Simulation summary

simple cubic As by SCAN -> volume of the conventional unit cell 19.55 Å³, number of atoms in the cell 1
monoclinic SbF₃ (C2/c) by HSE06+D3 -> cell volume 293.3 Å³, number of atoms in the cell 16
anatase-type SnO2 (I41/amd) by PBE0 -> cell volume (12 atoms) 162.3 Å³
LiAc2SbO6 (C2/m) by r2SCAN -> unit-cell volume 264.8 Å³, number of formula units Z 2
monoclinic Ca₃CdS₄ (C2/m) by r²SCAN+rVV10 -> cell volume (16 atoms) 354.2 Å³
orthorhombic Nd₃N₂SeBr (Pnma) by r²SCAN+rVV10 -> unit cell volume (28 atoms) 681.5 Å³
ilmenite FeTiO₃ by r²SCANh -> unit cell volume (hexagonal axes, Z = 6) 312.3 Å³, volume per atom 10.41 Å³
monoclinic W₂TiSnS₈ (C2/m) by r²SCAN+D3(BJ) -> cell volume (Z = 2) 484.9 Å³
monoclinic ClI (P2₁/c) by vdW-DF -> cell volume (8 atoms) 310.6 Å³
NbMoVCrC2 (P4mm) by MACE-MPA-0 (machine-learned potential) -> volume of the conventional unit cell 69.84 Å³, number of atoms in the cell 6, volume per atom 11.64 Å³
tetragonal CaNi₂As₂ (I4/mmm) by r²SCAN+rVV10 -> cell volume (10 atoms) 161.2 Å³
hexagonal TaIrNi (P6₃/mmc) by LDA -> volume of the unit cell (Z = 2) 81.65 Å³, volume per atom 13.61 Å³
Ba2NiWO6 (Fm-3m) by r²SCAN+rVV10 -> cell volume V 519.6 Å³, number of atoms in the cell 40, volume per atom 12.99 Å³
monoclinic InSBr (P2₁/m) by r²SCAN+rVV10 -> unit cell volume 157.9 Å³, number of atoms in the cell 6
cubic WRu₂Al (Fm3̄m) by PBE -> unit cell volume (Z = 4) 228.6 Å³, volume per atom 14.29 Å³
BaCu2O4 (Cmmm) by r2SCAN -> conventional cell volume 229.2 Å³, number of formula units Z 2
orthorhombic Gd₄O₄Se₃ (Amm2) by r2SCAN -> volume of the conventional unit cell 410.5 Å³, number of atoms in the cell 22
orthorhombic RbTaS₃ (Pna2₁) by r²SCAN+rVV10 -> unit cell volume 519.0 Å³, number of atoms in the cell 20, volume per atom 25.95 Å³
BaCaSi (Pnma) by MACE-MPA-0+D3(BJ) (machine-learned potential) -> cell volume V 378.9 Å³, number of formula units Z 4, volume per atom 31.58 Å³
cubic ordered Cd₀.₂₅Hg₀.₇₅Se (Pm3̄m) by PBEsol -> cell volume V 181.2 Å³, number of atoms in the cell 8, volume per atom 22.66 Å³
α-MnMoO4-type CrVO₄ by r²SCAN+U -> unit cell volume 564.5 Å³, number of atoms in the cell 48, volume per atom 11.76 Å³
monoclinic V₄SiAs₄ (P2₁/m) by r²SCAN+rVV10 -> volume of the conventional unit cell 566.3 Å³, number of formula units Z 4
hexagonal TiCu₂ (P6/mmm) by HSE06 -> conventional cell volume (3 atoms) 39.68 Å³
orthorhombic NbW₂MoS₈ (Pmm2) by PBE+D3(BJ) -> volume of the unit cell 210.9 Å³, number of atoms in the cell 12
tetragonal MoWO₅ (I4mm) by SevenNet-l3i5 (machine-learned potential) -> unit-cell volume 267.6 Å³, number of atoms in the cell 14
W3Mo (P2/m) by PET-OMat-S (machine-learned potential) -> unit cell volume 64.31 Å³, number of formula units Z 1
MnAu2 (I4/mmm) by PBEsol -> unit cell volume (Z = 2) 95.93 Å³
trigonal Ga₂S₃ (P3̄m1) by PBE+D3(BJ) -> conventional cell volume (Z = 1) 94.61 Å³, volume per atom 18.92 Å³
monoclinic SeOF₂ (P2₁/m) by rVV10 -> unit cell volume 125.7 Å³, number of formula units Z 2
monoclinic Cd₂HgZnS₄ (Cm) by PBEsol -> unit cell volume 700.1 Å³, number of formula units Z 4
tetragonal CaNiSn₃ (I4mm) by r2SCAN -> unit-cell volume 237.5 Å³, number of formula units Z 2
trigonal Sn₂Se₃Te (P3̄m1) by LDA -> cell volume 315.1 Å³, number of formula units Z 2